Computed values

Crystal; Space group; Functional; Optical absorption per unit volume of a small spherical particle in water between 400 and 700 nm [μm²/μm³]; Optical absorption per unit volume of a small spherical particle in water between 700 and 1350 nm [μm²/μm³]
Ta4AuC3; P63/mmc, No. 194; r2SCAN; 15; 3.9